{"compound": "ScZr", "space_group": "P4/mmm", "method": "PBEsol", "net moment [μB/formula unit]": 0.00}
{"compound": "Ag₂TiIn", "space_group": "Fm3̄m", "method": "r2SCAN", "net moment [μB/formula unit]": 0.00}
{"compound": "Li₂In₃Ge₃", "space_group": "I4̄m2", "method": "PBEsol", "net moment [μB/formula unit]": 0.00}
{"compound": "GaAlV2O8", "space_group": "Cm", "method": "r2SCAN", "net moment [μB/formula unit]": 0.00}
{"compound": "Nd₅ZnSe₄", "space_group": "I4/m", "method": "r2SCAN+rVV10", "remark": "4f moments left out", "net moment [μB/formula unit]": 0.00}
{"compound": "Hf₂TiV₂Se₁₀", "space_group": "P3̄m1", "method": "HISS", "remark": "another spin order may be lower", "net moment [μB/formula unit]": 2.94}
{"compound": "VCo2AlO6", "space_group": "R3", "method": "r2SCAN", "remark": "another spin order may be lower", "net moment [μB/formula unit]": 4.0}
{"compound": "LaOs2GeSi", "space_group": "P4/nmm", "method": "r2SCAN+rVV10", "net moment [μB/formula unit]": 0.00}
{"compound": "Y₂NiGe₆", "space_group": "Amm2", "method": "r2SCAN", "net moment [μB/formula unit]": 0.00}
{"compound": "YMn₃Si₂", "space_group": "P6/mmm", "method": "PBE", "remark": "other calculations of this phase find no net moment", "net moment [μB/formula unit]": 4.87}
{"compound": "Cs₂IrCl₆", "space_group": "Fm3̄m", "method": "WC", "net moment [μB/formula unit]": 0.98}
{"compound": "chalcopyrite ZnSnP₂", "space_group": "I4̄2d", "method": "r2SCAN", "net moment [μB/formula unit]": 0.00}
{"compound": "Rb2CrMnAs2", "space_group": "Pccm", "method": "r2SCAN+rVV10", "net moment [μB/formula unit]": 0.00}
{"compound": "tellurobismuthite (Bi₂Te₃)", "method": "rev-vdW-DF2", "net moment [μB/formula unit]": 0.00}
{"compound": "EuO", "space_group": "R3m", "method": "HSE06", "remark": "not the ground state", "net moment [μB/formula unit]": 0.00}
{"compound": "Li2Ni3F8", "space_group": "C2/m", "method": "r2SCAN+U", "remark": "the magnetic order is undecided", "net moment [μB/formula unit]": 6.00}
{"compound": "olivine-type MgAl₂S₄", "method": "HSE06", "net moment [μB/formula unit]": 0.00}
{"compound": "La₆NiCu₂Ge₃", "space_group": "P2₁/m", "method": "r2SCAN", "remark": "the magnetic order is undecided", "net moment [μB/formula unit]": 1.77}
{"compound": "MnFeCo₂", "space_group": "P4/mmm", "method": "r2SCAN", "net moment [μB/formula unit]": 9.07}
{"compound": "Cu2HfGa", "space_group": "P63/mmc", "method": "PBEsol", "net moment [μB/formula unit]": 0.00}
{"compound": "Mg₇Zn₁₆PbAs₁₆", "space_group": "C2/m", "method": "B3LYP", "net moment [μB/formula unit]": 0.00}
{"compound": "BaSrPtAg", "space_group": "Pmmn", "method": "PBE", "net moment [μB/formula unit]": 0.00}
{"compound": "Hg₃Se₂F₂", "space_group": "I2₁3", "method": "r2SCAN+rVV10", "net moment [μB/formula unit]": 0.00}
{"compound": "CaY₂Sc", "space_group": "R3m", "method": "r2SCAN", "net moment [μB/formula unit]": 0.19}